Simulation summary

Q: What does BEEF-vdW give for orthorhombic VOCl (vanadium(III) oxide chloride) [Pmmn]?
A: The enthalpy of formation is -1.9 eV atom⁻¹.
Experimentally, VOCl (Pmmn) has a formation enthalpy of -138.4 kcal/mol, or -2.001 eV/atom (298 K).

Task: estimate the HSE06 result for V_B in tetragonal B2CS [I-42d].
Answer: trap level Et − Ev (+1/0) 0.05 eV, trap depth Ec − Et (+1/0) 2.17 eV, trap level Et − Ev (0/-1) 0.56 eV and trap depth Ec − Et (0/-1) 1.66 eV

Q: What does r²SCAN + SOC give for electron transport in hexagonal CaZnGe [P-6m2] (remark: The undoped crystal's own electrons and holes change the coefficient by 10 μV/K or more up to 10²¹ per cm³ at 300 K, up to 10²¹ at 600 K and up to 10²¹ at 900 K, and the second set's often at heavier doping and lower temperature too. Those values, of which some even have their sign reversed, hang on the overlap, and on giving electrons and holes the same relaxation time. r2SCAN can close a real gap. HSE06 gives these bands no gap)?
A: The maximum PF/τ at 600 K is 0.61 ×10¹⁰ W/(m K² s) and the maximum PF/τ at 900 K is 0.014 ×10¹⁰ W/(m K² s).

Task: estimate the r2SCAN result for monoclinic Ti8Al3 [C2/m].
Answer: net magnetic moment μ 0.0 Bohr magnetons per atom